First-principles data

[r²SCAN] AgAl2Cu2Zn2 in No. 12: E_f = -0.05 eV per atom
[r²SCAN+rVV10] Cs2NaScP2 in Ibam: E_f = -0.92 eV per atom
[r²SCAN] RuScSn2 in No. 139: E_f = -0.43 eV per atom
[r²SCAN] CaYIrGe2 in C2/m: E_f = -0.90 eV per atom
[r²SCAN] Sr0.25Ca0.75WO4 in I41/a, random alloy: E_f = -2.87 eV per atom
[r²SCAN] AuGeN2Ti4 in No. 187: E_f = -1.26 eV per atom
[r²SCAN] CoO2S2Sr2Zn in No. 156: E_f = -1.94 eV per atom
[r²SCAN] AlCdMg14 in No. 187: E_f = -0.01 eV per atom